Calculated properties

Compound & Space group & System & Functional & Median free path (heat carriers) [nm] & Median speed (heat carriers) [km/s] & Median lifetime (heat carriers) [ps] \\
\hline
Mg(HSeO3)2 & P21/c & at 300 K & r2SCAN meta-GGA & 21 & 2.5 & 7.6 \\
rhombohedral MgMnF6 & R-3 & at a temperature of 600 K & r2SCAN+U & 12 & 3.1 & 3.3 \\
HgCdSe2 & Pmn21 & at 300 K & r2SCAN+rVV10 & 5.2 & 1.4 & 3.3 \\
ScIn2AlO6 & R3 & at 600 K & r2SCAN meta-GGA & 40 & 3.7 & 9.0 \\
triclinic Ba2UO2(PO4)2 & P-1 & at a temperature of 300 K & r2SCAN meta-GGA & 23 & 2.1 & 7.5 \\
ScGe2 & Cmcm & at 300 K & r2SCAN meta-GGA & 32 & 2.8 & 11 \\
alpha-cadmium chromate & - & at a temperature of 300 K & r2SCAN meta-GGA & 29 & 2.3 & 11 \\
hexagonal Sr6GaN5 & P63/mcm & at a temperature of 300 K & r2SCAN meta-GGA & 23 & 2.6 & 7.9 \\
trigonal ferric chloride (FeCl3) & P312 & at a temperature of 300 K & r2SCAN+U+rVV10 & 25 & 2.3 & 8.9 \\
zincblende aluminum phosphide & - & at a temperature of 300 K & r2SCAN meta-GGA & 190 & 4.3 & 35 \\
trigonal BaZnBe2(BO3)2F2 & P-3 & at a temperature of 300 K & r2SCAN meta-GGA & 13 & 2.9 & 5.2 \\
cubic AgZnCr4Se8 & F-43m & at a temperature of 300 K & r2SCAN meta-GGA & 130 & 2.0 & 40 \\